Computed values

r²SCAN predicts that monoclinic NbB3 [C2/c, monoclinic] (face: (1 1 5)) has an area fraction of {115} facets in the Wulff shape of 22 %.